Ba2GeSe4 [P21/m]; PBE; volume of the conventional unit cell (Z = 2) 446.9 Å³; volume per atom 31.92 Å³
orthorhombic AuMg$_3$Zn$_2$ [Amm2, no. 38]; r2SCAN; cell volume 206.7 Å³; number of atoms in the cell 12
CaSnSb2O8 [Cmmm]; MACE-MPA-0 (machine-learned potential); unit cell volume (24 atoms) 309.4 Å³; volume per atom 12.89 Å³
tetragonal TaBAsO [P4/nmm, no. 129]; PBEsol; unit-cell volume (Z = 2) 100.7 Å³; volume per atom 12.59 Å³
1T-zirconium disulfide [P$\bar{3}$m1, no. 164]; r2SCAN+rVV10; volume of the conventional unit cell (3 atoms) 68.52 Å³
monoclinic lithium nickel oxide (LiNiO$_2$) [C2/m, no. 12]; PBEsol; cell volume V 66.25 Å³; number of formula units Z 2; volume per atom 8.281 Å³
WIrO4 [P-421m]; PBE; cell volume (Z = 2) 136.5 Å³
tetragonal LiBiS$_2$ [P4/mmm, no. 123]; PBE; unit cell volume (Z = 1) 87.45 Å³; volume per atom 21.86 Å³
orthorhombic PdNiGe$_2$ [Pmn2$_1$, no. 31]; PBEsol; conventional cell volume (Z = 2) 116.4 Å³
orthorhombic SrZnSb$_2$ [Pnma, no. 62]; r2SCAN; cell volume V 451.0 Å³; number of formula units Z 4
B1 indium nitride; MACE-MPA-0 (machine-learned potential); cell volume (Z = 4) 103.4 Å³
trigonal Mg$_5$ZnTe$_6$ [P$\bar{3}$1m, no. 162]; LDA; unit cell volume 304.1 Å³; number of atoms in the cell 12; volume per atom 25.34 Å³
rhombohedral Sc$_2$Ga$_2$AlN$_5$ [R3m, no. 160]; PET-OMAD-S+D3(BJ) (machine-learned potential); unit cell volume (hexagonal axes) 289.9 Å³; number of formula units Z 3; volume per atom 9.664 Å³
orthorhombic potassium triselenide (K$_2$Se$_3$) [Pnma, no. 62]; PBEsol; cell volume V 587.0 Å³; number of formula units Z 4; volume per atom 29.35 Å³
ZrTi2Pt3Si3 [P3m1]; HSE06; unit cell volume 156.3 Å³; number of atoms in the cell 9; volume per atom 17.37 Å³
triclinic Ru$_2$OsP$_{12}$ [P1, no. 1]; PET-OMAD-S (machine-learned potential); unit-cell volume 230.3 Å³; number of atoms in the cell 15
ZnAlSbTe [R3m]; r2SCAN; conventional cell volume (hexagonal axes) 348.7 Å³; number of formula units Z 3
Mg5NiO6 [C2/m]; HSE06; conventional cell volume 221.4 Å³; number of formula units Z 2
BaMoO4 [I41/amd]; r2SCAN; cell volume 459.1 Å³; number of atoms in the cell 24
trigonal BNO$_4$ [P3$_1$21, no. 152]; SevenNet-0 (machine-learned potential); volume of the unit cell (18 atoms) 146.3 Å³
rhombohedral ScGaSb$_2$Te$_6$ [R3m, no. 160]; LDA; unit-cell volume (hexagonal axes, 30 atoms) 872.2 Å³
rhombohedral Ti$_2$IrGa$_3$ [R$\bar{3}$m, no. 166]; PBEsol; cell volume (hexagonal axes, Z = 3) 270.0 Å³
cubic Ba$_2$NiSbO$_6$ [Fm$\bar{3}$m, no. 225]; LDA; volume of the unit cell (40 atoms) 493.8 Å³
Zr3TiO8 [I-42m]; rigid-ion Morse (force field); unit cell volume 268.8 Å³; number of formula units Z 2
Ba4BN3H2 [P-3m1]; HSE06; unit cell volume 224.8 Å³; number of formula units Z 1
Bi2O3 [P-421c]; MACE-MPA-0+D3(BJ) (machine-learned potential); unit cell volume (Z = 4) 347.2 Å³
rock-salt NbC [Fm-3m]; HSE06+D3; volume of the conventional unit cell (Z = 4) 85.76 Å³
LiZr2NbIn2 [P4/mmm]; PBEsol; cell volume V (Z = 1) 120.6 Å³
cubic perovskite strontium hafnate; MACE-MPA-0 (machine-learned potential); volume of the unit cell (Z = 1) 70.98 Å³
tetragonal Pb$_5$C$_4$Ge [I$\bar{4}$m2, no. 119]; PET-MAD-S 1.6 (machine-learned potential); conventional cell volume (20 atoms) 425.5 Å³; volume per atom 21.27 Å³
W2Mo2S5Se3 [P3m1]; PBE+D3(BJ); volume of the unit cell 218.6 Å³; number of formula units Z 1
rhombohedral NaSc2PaO6 [R3]; r2SCAN; unit cell volume (hexagonal axes, Z = 3) 392.1 Å³; volume per atom 13.07 Å³